Simulation summary

PBEsol predicts that LaInF6 [Fm-3m, no. 225] (+1% equibiaxial strain in (001)) has a lowest optical phonon at the zone centre (negative if imaginary) of 42.54 cm⁻¹, a mean electronic relative permittivity of 2.074, a long-wavelength refractive index (mean over directions) of 1.440 and a birefringence (extraordinary less ordinary index) of -0.001.
r2SCAN shifted to the HSE06 gap gives Li2NpS3 [C2/m] a calculated onset above band gap of 0.09 eV, an onset of direct absorption at 10 per μm of 3.55 eV, a direct absorption at 589 nm of 0.00 per μm and an efficiency of an ideal solar cell 0.5 μm thick by direct absorption of 10.4 %.
r²SCAN predicts that Li2SiSe3 [Cmc2_1, no. 36] has an energy above hull of 9 meV/atom, a cohesive energy of 3.57 eV/atom and a density of 3.35 g/cm³.
r2SCAN+rVV10 gives the RhSi (100)/ZnF2 (100) interface a shortest distance across of 1.69 Å and an interface dipole of -1.31 eV.
EAM (force field) predicts that TiFeNiAl [F-43m, no. 216] (+4.5% equibiaxial strain in (001)) (remark: without LO-TO splitting) has a top optical phonon of 291 cm⁻¹.
r2SCAN+D3(BJ)-ATM gives TiTaRuAl3 [Amm2, no. 38] a density of states within about 0.2 eV of the Fermi level of 0.599 states/eV per atom.
r2SCAN+SOC gives Ag2BeGeO4 [I-4, no. 82] (remark: The undoped crystal's own electrons and holes change the coefficient by 10 μV/K or more up to 10¹⁹ per cm³ at 900 K, and the second set's often at heavier doping and lower temperature too. Those values, of which some even have their sign reversed, hang on the gap, and on giving electrons and holes the same relaxation time. r2SCAN usually makes a gap too narrow. HSE06 gives these bands a gap of 2.16 eV) a undoped conductivity over relaxation time (600 K) of 0.0011 ×10¹⁸ per Ω m s and a undoped conductivity over relaxation time (900 K) of 0.046 ×10¹⁸ per Ω m s.
r²SCAN gives Ta6C5 [C2/m, no. 12] (+2% equibiaxial strain in (001)) (remark: without LO-TO splitting) a top optical phonon of 719 cm⁻¹.